We ran HSE06 on NaAgYInI6 [R3] (+2% biaxial strain in the (0001) plane) and found that its lowest zone-center optical phonon frequency (negative if imaginary) is 18.83 1/cm. We ran PET-OMAD-S (machine-learned potential) on Cs2PdSe2 [Immm] and found that its lowest zone-center optical phonon frequency (negative if imaginary) is 47.45 1/cm, its orientation-averaged phonon thermal conductivity at 300 K is 1.499 W/mK and its mean κ_lat of the monoisotopic crystal at T = 300 K is 1.507 W/mK. When MgMn2Hg2Te5 [Imm2] (at the lattice parameters of MgCd2Hg2Te5) is calculated with MACE-MPA-0 (machine-learned potential), the lowest zone-center optical phonon frequency (negative if imaginary) is 25.58 1/cm. We ran PET-OMAD-S (machine-learned potential) on W2Nb2Si3Ge [Pm] and found that its lowest zone-center optical phonon frequency (negative if imaginary) is 81.12 1/cm. When dizirconium carbide [P-3m1] is calculated with PBEsol, the lowest zone-center optical phonon frequency (negative if imaginary) is 175.8 1/cm. We ran HSE06 on Sr2CaInO [P4/mmm] and found that its lowest zone-center optical phonon frequency (negative if imaginary) is 71.27 1/cm. When NbIr2Co [P4/mmm] is calculated with HSE06, the lowest zone-center optical phonon frequency (negative if imaginary) is 133.6 1/cm. We ran PBEsol on NbNiCu2 [P4mm] (at the lattice parameters of MoNiCu2) and found that its lowest zone-center optical phonon frequency (negative if imaginary) is 142.8 1/cm.